formula & space group & case & method & remark & result \\
\hline
Zr2TiC2 & C2/m & - & PBEsol+DMFT & - & highest long-lived on-site d-electron moment in the paramagnetic (PM) phase 0.086 Bohr magnetons; largest instantaneous d-shell magnetic moment 1.537 Bohr magnetons; quasi-particle mass in units of the bare band mass 1.072 \\
wurtzite BP & P63mc & - & r2SCAN & signs depend on the cell's orientation & second-order nonlinear coefficient d$_{33}$ -5.11 pm/V; second-order nonlinear coefficient d$_{31}$ 4.51 pm/V \\
Ca3BiSb & Pmmn & - & r2SCAN+rVV10 & - & average Bader volume of Ca 16.5 Å^3; average Bader volume of Bi 62.5 Å^3; average Bader volume of Sb 54.8 Å^3 \\
orthorhombic SrGa$_{2}$S$_{4}$ & #70 & - & HSE06 & - & magnetic moment per atom 0.00 μB per atom \\
rhombohedral CrBr$_{3}$ & - & at 600 K & r2SCAN+U+rVV10 & - & κ$_{L}$ 2.0 W/m-K; κ$_{L}$ (isotopically pure) 2.0 W/m-K; κ$_{ph}$ with boundary scattering for 100 nm grains 1.6 W/m-K; lattice thermal diffusivity 1.3 mm²/s; constant-volume heat capacity 1.53 MJ/(m³ K); heat-capacity-weighted anharmonic linewidth-to-frequency ratio in percent 2.1 \\
a-ZnSnO$_{3}$ & - & lanthanum replacing tin (LaSn), mean over sites & HSE06 & this method missed its lab check; a learned potential made the glass; only 2 of 6 sites gave a value & vertical transition level (-1 → 0) relative to the valence band maximum 0.07 eV; energy separation from the vertical -1 → 0 level up to the conduction band edge 2.43 eV \\
cubic Hf$_{3}$ZrN$_{4}$ & #221 & - & r2SCAN & - & spin polarization P of the electric current (P < 0 for minority spin) 0.00 %; minimum directional plasma frequency 9.06 eV; largest plasma energy ħω_p along any direction 9.06 eV; ρλ figure of merit 6.8 10⁻¹⁶ Ω m²; (ρλ)_min (best transport axis) 6.8 10⁻¹⁶ Ω m²; product of bulk resistivity and mean free path along the least favourable axis 6.8 10⁻¹⁶ Ω m² \\
orthorhombic IrSn$_{2}$ & #64 & - & r2SCAN & - & Ir 5d orbital occupancy per atom 8.2; Ir 5d-band center vs. E$_{F}$ (occupied states) -2.85 eV; Sn 5s orbital occupancy per atom 1.4; Sn 5s-band center vs. E$_{F}$ (occupied states) -7.73 eV; Sn 5p orbital occupancy per atom 2.5; Sn 5p-band center vs. E$_{F}$ (occupied states) -3.84 eV \\
cubic In$_{2}$O$_{3}$ & - & fluorine–vacancy defect pair (FO–VIn) & HSE06 & the host may rearrange around F_O–v_In(+1) & binding energy E$_{b}$ ($\mathrm{F_{O}}^{+}$ + $\mathrm{v_{In}}^{0}$ → ($\mathrm{F_{O}}$-$\mathrm{v_{In}}$)$^{+}$, positive means attraction) 0.84 eV \\
trigonal LiYMgCl$_{6}$ & #163 & - & r2SCAN & - & electric field gradient V$_{zz}$ at Mg 0.008 ×10²¹ V/m²; EFG asymmetry parameter η at the Mg site 0.00; absolute value of the nuclear quadrupole coupling constant of magnesium 0.036 MHz; highest nuclear quadrupole resonance frequency of magnesium 0.011 MHz; electric field gradient V$_{zz}$ at Cl -6.36 ×10²¹ V/m²; EFG asymmetry parameter η at the Cl site 0.35 \\
Ag2HgSbTe4 & I-42m & - & LDA & doubtful: it includes the strain energy of another functional's geometry & E$_{f}$ 0.05 eV/atom \\
Pb2Cd3SnS6 & P3m1 & on the lattice of Pb2Cd3SnSe6 & r2SCAN & doubtful: a control may not isolate what it is meant to, or may not be quite as described & calculated bandgap energy 1.06 eV \\
HoNi2B2C & I4/mmm & (001) surface, ending in HoC over B and, on the other side, ending in B over 2 Ni & r2SCAN & - & surface energy γ̄ (mean of top and bottom surfaces) 2.09 J/m²; average isotropic surface stress (positive = tensile) 0.8 N/m \\
rhombohedral Zn$_{2}$STe & #160 & +3.6% shear strain between [0001] and [1-100] & HSE06 & without LO-TO splitting & highest Γ-point phonon frequency 324 cm^-1 \\
YGaSi & P63/mmc & - & r2SCAN & - & average volume per atom 19.6 Å^3/atom \\
orthorhombic TiPdPt$_{4}$ & #65 & - & r2SCAN & - & average Bader volume of Ti 8.8 Å^3; average Bader volume of Pd 14.5 Å^3; average Bader volume of Pt 16.8 Å^3 \\